First-principles data

| formula | space group | method | result |
|---|---|---|---|
| InAg2Au | P-3m1, trigonal | AM05 | cell volume 73.57 Å³; number of formula units Z 1 |
| Cu3HoPb2Sr2O8 | P4/mmm, tetragonal | r²SCAN | conventional cell volume (16 atoms) 227.2 Å³; volume per atom 14.20 Å³ |
| Pt5Mn | Amm2, orthorhombic | PET-OMat-S (machine-learned potential) | volume of the unit cell 185.0 Å³; number of formula units Z 2 |
| cuprite-type Ag2O | - | r2SCAN+rVV10 | volume of the unit cell 105.7 Å³; number of atoms in the cell 6 |
| PbSr3O4 | Pm-3m, cubic | r²SCAN | conventional cell volume 138.1 Å³; number of formula units Z 1 |
| IrAgCdSn | P21 | GGA-PBE | conventional cell volume 154.1 Å³; number of formula units Z 2; volume per atom 19.26 Å³ |
| NbAlBa2O6 | P6_3/mmc, hexagonal | r²SCAN | cell volume V (40 atoms) 523.6 Å³ |
| Al | I4_1/amd, tetragonal | GGA-PBEsol | conventional cell volume 75.08 Å³; number of atoms in the cell 4 |